Ag1 Dy1 Sn1 (No. 186), (101̄0) face, 4.1 Å slab by PBEsol -> surface energy σ 1.2 J/m^2